First-principles data

When monoclinic C$_{10}$H$_2$I$_2$O$_2$S$_2$ [P2$_1$/c] is calculated with r2SCAN+D4, the volume of the unit cell (36 atoms) is 588.4 Å³ and the volume per atom is 16.34 Å³.

We ran PET-OMat-S (machine-learned potential) on 8H-ZnS [P63mc] and found that its cell volume V is 323.3 Å³ and its number of atoms in the cell is 16.

When rhombohedral Al$_2$BiP [R3m] is calculated with LDA, the conventional cell volume (hexagonal axes) is 302.4 Å³ and the number of atoms in the cell is 12.

When rhombohedral InPd$_3$S$_2$Sn [R$\bar{3}$m] is calculated with r²SCAN, the unit cell volume (hexagonal axes) is 400.3 Å³ and the number of formula units Z is 3.

When simple cubic Sb is calculated with MS2, the volume of the unit cell is 28.46 Å³ and the number of atoms in the cell is 1.

When CeIr5Ge2 [Immm] is calculated with r²SCAN, the unit cell volume (16 atoms) is 265.9 Å³.

When rock-salt CTi is calculated with PBEsol, the volume of the conventional unit cell is 79.13 Å³ and the number of formula units Z is 4.

We ran MACE-MPA-0 (machine-learned potential) on SnPbS2 [P4/mmm] and found that its unit cell volume is 104.6 Å³ and its number of formula units Z is 1.